DFT results

r2SCAN+rVV10 run on CsTeS2 (P2/c) finished: electrons per atom (filled shells, Cs 5p) = 6.0, band centre from the valence band top (filled shells, Cs 5p) = -8.66 eV, electrons per atom (filled shells, Te 5s) = 1.8, band centre from the valence band top (filled shells, Te 5s) = -11.97 eV, electrons per atom (filled shells, Te 5p) = 3.5, electrons per atom (filled shells, S 3p) = 4.7
PBEsol+D3 run on CN2Na2 (C2/m), (001) in-plane biaxial strain of +2% finished: calculated smallest direct gap = 3.144 eV
rMS-RPBEl run on C7H7NO2Se4 (P21/c) finished: hole mass (harmonic mean over directions) = 2.747 m_e
PET-OMat-S (machine-learned potential) run on AlCu2S4Sc (I-42m) finished: energy of formation = -0.99 eV per atom
r2SCAN+SOC run on Mg4Sn3GeSb8 (P1) finished: calculated band gap = 0.56 eV
r2SCAN+rVV10 run on La5MgTe8 (I-4) finished: states at Fermi level with spin-orbit coupling = 0.49 per eV per atom
r2SCANh run on Ge2PbSSe2 (Imm2), 4 GPa finished: onset of strong absorption (10 per μm) = 1.375 eV, reflectance at 589 nm = 53.40 %, refractive index at 589 nm = 5.583, extinction coefficient at 589 nm = 2.142, refractive index at 193 nm = 0.992, extinction coefficient at 193 nm = 2.090
DFT-PBEsol run on Al6Cu3Ni2Pt (I4mm) finished: elastic constant C33 = 190.1 GPa, elastic constant C44 = 105.5 GPa, Poisson's ratio (Hill average) = 0.327